Computed values

r2SCAN+rVV10 predicts that K3Tl3CaBr8 [R-3m] has a field gradient Vzz (Ca) of 0.031 ×10²¹ V/m², a field gradient's asymmetry (Ca) of 0.00, a quadrupole coupling size (Ca) of 0.031 MHz and a highest NQR line (Ca) of 0.007 MHz.
r²SCAN predicts that petedunnite (CaZnSi2O6) has a field gradient Vzz (Ca) of 4.10 ×10²¹ V/m², a field gradient's asymmetry (Ca) of 0.79, a quadrupole coupling size (Ca) of 4.05 MHz, a highest NQR line (Ca) of 0.809 MHz, a field gradient Vzz (Zn) of -1.31 ×10²¹ V/m² and a field gradient's asymmetry (Zn) of 0.78.
r2SCAN+rVV10 gives rubidium cadmium antimonide (RbCdSb) [P6_3/mmc, hexagonal] a field gradient Vzz (Sb) of -17.9 ×10²¹ V/m², a field gradient's asymmetry (Sb) of 0.00, a quadrupole coupling size (Sb) of 235 MHz and a highest NQR line (Sb) of 70.5 MHz.
r2SCAN+rVV10 gives Cs2MgPo2 [Ibam, orthorhombic] a field gradient Vzz (Cs) of -2.99 ×10²¹ V/m², a field gradient's asymmetry (Cs) of 0.55, a quadrupole coupling size (Cs) of 0.248 MHz, a highest NQR line (Cs) of 0.051 MHz, a field gradient Vzz (Mg) of -0.35 ×10²¹ V/m² and a field gradient's asymmetry (Mg) of 0.50.